DFT results

[PBEsol] GaMgZn (P-6m2), indium-on-zinc substitution (In_Zn), sublattice concentration 1/12: density of states N(E) averaged over approximately EF ± 0.4 eV = 0.282 states/eV per atom
[LDA] Bi4Cd2PbSn (I-4): density of states N(E) averaged over approximately EF ± 0.4 eV = 0.176 states/eV per atom, GH = 13.23 GPa, VRH Young's modulus = 35.71 GPa, largest normal-mode wavenumber at the simulation cell's Brillouin-zone center = 150.4 1/cm, enthalpy of mixing ΔH_mix from the I-42d end members CdSnBi2 and CdPbBi2 = -0.278 meV per atom, ν_VRH = 0.349
[PBEsol] Ba6IrPt2 (R-3), silver-on-iridium substitution (Ag_Ir), sublattice concentration 1/4: density of states N(E) averaged over approximately EF ± 0.4 eV = 0.664 states/eV per atom
[HSE06] SrCa2Cu2 (Cc), neutral Ca vacancy (3-fold site), 30-atom cell: density of states N(E) averaged over approximately EF ± 0.4 eV = 0.539 states/eV per atom